{"formula": "TiNBr/CdPSe3 heterobilayer", "xc": "r2SCAN+rVV10 with HSE06 band edges", "electron barrier from the lower sheet into the upper [eV]": -1.48}
{"formula": "SrIrIn", "sg": "C2/m", "xc": "r²SCAN", "wavelength (dip in reflectance) [nm]": 740, "reflectance (dip in reflectance) [%]": 44}
{"formula": "Fe2Ir3", "sg": "I4/mmm, #139", "case": "double counting: fixed, kelvin: 600", "xc": "r2SCAN+DMFT at 600 K with a fixed double counting", "magnetic ions' share of the states at the poorer edge of the gap by DMFT, taken as 0 if there is no gap or a wide band sets it [%]": 0.00}
{"formula": "Mg3HfNi4", "sg": "P4/mmm, #123", "xc": "r²SCAN", "calculated band gap [eV]": 0.0}
{"formula": "Ni(111)/monolayer SnSe", "xc": "r2SCAN+rVV10 with HSE06 band edges", "remark": "the sheet didn't stay whole; this method failed a lab check: a barrier's change between two contacts, against spectra", "electron barrier [eV]": 0.528, "hole barrier [eV]": 1.017}
{"formula": "V4MnIr5", "sg": "P4/mmm, #123", "xc": "r²SCAN", "bulk modulus [GPa]": 265}
{"formula": "As2Se3", "sg": "R-3m, #166", "case": "mobile holes (h⁺)", "xc": "HSE06 + spin-orbit coupling", "Seebeck coefficient at 300 K (doping 1e+18 per cm³) [μV/K]": 558, "Seebeck coefficient at 300 K (doping 1e+19 per cm³) [μV/K]": 361, "Seebeck coefficient at 300 K (doping 1e+20 per cm³) [μV/K]": 177, "Seebeck coefficient at 300 K (doping 1e+21 per cm³) [μV/K]": 52}
{"formula": "Cu2Fe3Nb(PO4)6", "sg": "P1, #1", "xc": "r2SCAN+U", "volume [Å³ per atom]": 12}
{"formula": "Ag2CdSnSe2S2", "sg": "Fmm2, #42", "case": "Sn vacancy, in the growth that favours it most", "xc": "r2SCAN+rVV10 with HSE06 band edges", "formation energy with Fermi level in mid gap [eV]": 2.56}
{"formula": "Rb2Ca2Si3O9", "sg": "Pc", "xc": "r²SCAN", "shear modulus [GPa]": 30.5, "Young's modulus [GPa]": 79.1, "Poisson ratio": 0.29, "density [g/cm³]": 3.08, "hydrostatic bulk modulus [GPa]": 63.7, "universal anisotropy index": 0.26}
{"formula": "SrAg2SnSe4", "sg": "I222, #23", "case": "conduction electrons", "xc": "r2SCAN + spin-orbit coupling", "remark": "The undoped crystal's own electrons and holes change the coefficient by 10 μV/K or more up to 10¹⁹ per cm³ at 600 K and up to 10¹⁹ at 900 K, and the second set's often at heavier doping and lower temperature too. Those values hang on the gap, and on giving electrons and holes the same relaxation time. r2SCAN usually makes a gap too narrow. HSE06 gives these bands a gap of 0.62 eV", "Seebeck coefficient at 300 K (doping 1e+18 per cm³) [μV/K]": -321, "Seebeck coefficient at 300 K (doping 1e+19 per cm³) [μV/K]": -150, "Seebeck coefficient at 300 K (doping 1e+20 per cm³) [μV/K]": -43, "Seebeck coefficient at 300 K (doping 1e+21 per cm³) [μV/K]": -57}
{"formula": "LaZn(100) grown on Rh(100), lattice match 3", "xc": "r2SCAN+rVV10", "work of separation [J/m²]": 4.93, "shortest distance across [Å]": 2.50, "contact potential [eV]": -1.04}